r²SCAN run on RaZrO3 [Pm-3m] finished: unit-cell volume (Z = 1) = 76.50 Å³, volume per atom = 15.30 Å³
GFN1-xTB (tight binding) run on Hf1 Pt8 [I4/mmm, #139] finished: unit-cell volume = 325.0 Å³, number of atoms in the cell = 18